Q: What does DFT-PBE give for cubic spinel Zn2GeO4 [Fd-3m]?
A: The total spin moment is 0.00 μB per formula unit.

Q: What does r2SCAN+rVV10 give for monoclinic Pb2Mn2S3Te [Pm] (remark: not the ground state)?
A: The total spin moment is 10.0 μB per formula unit.

Q: What does r2SCAN+rVV10 give for monoclinic AgCrP2S6 [C2/c]?
A: The total spin moment is 0.00 μB per formula unit.

Task: estimate the hybrid DFT (HSE06) result for monoclinic gadolinium mercury oxide (Gd2HgO4) [C2/m] (remark: the magnetic order is undecided).
Answer: total spin moment 0.00 μB per formula unit

Q: What does r2SCAN+rVV10 give for monoclinic iron iridium antimonide (FeIrSb6) [C2/m]?
A: The total spin moment is 0.00 μB per formula unit.

Q: What does r2SCAN+rVV10 give for orthorhombic La-Pt-Cu compound La3Pt2Cu [Pnma] (remark: the magnetic order is undecided)?
A: The total spin moment is 0.26 μB per formula unit.

Task: estimate the r2SCAN+rVV10 result for YBi3S6 [R-3m].
Answer: total spin moment 0.00 μB per formula unit

Q: What does r2SCAN+rVV10 give for K2AgCuCl6 [P21/c] (remark: the magnetic order is undecided)?
A: The total spin moment is 0.1 μB per formula unit.